Within r2SCAN+rVV10 shifted to the HSE06 gap, Cs8Au3Br4 (C2/m) is found to have an α_direct at λ = 589 nm of 1.7 per μm.